- amorphous ZrO2–crystalline Cu interface: r2SCAN with HSE06 band edges (remark: a learned potential made the glass; doubtful) φBp 3.486 eV
- amorphous HfO2–crystalline ScZr interface: r2SCAN with HSE06 band edges (remark: a learned potential made the glass; doubtful) φBp 4.499 eV
- film of amorphous Hf0.7B0.3O1.85 on 4H-SiC: r2SCAN with hybrid band edges (remark: a learned potential made the glass) barrier height for holes going from the semiconductor to the insulator 2.457 eV
- amorphous ZrO2–CaV interface: r2SCAN with HSE06 band edges (remark: a learned potential made the glass; doubtful) φBp 4.38 eV